Computed values

EAM (force field) gives NiCu2Al in R3m (remark: doubtful: it relaxed to a cell whose proportions differ from the given one's by over 8%) a cell volume V (hexagonal axes) of 153.2 Å³ and a number of formula units Z of 3.

DFT-r2SCAN gives hexagonal Mn3Nb2Pd in P63/mmc a cell volume of 163.7 Å³ and a number of formula units Z of 2.

DFT-r2SCAN predicts that warwickite BMgO4Sc has a volume of the unit cell (28 atoms) of 285.9 Å³ and a volume per atom of 10.21 Å³.

DFT-PBE predicts that Heusler GeLiPd2 in Fm-3m has a cell volume of 228.1 Å³ and a number of atoms in the cell of 16.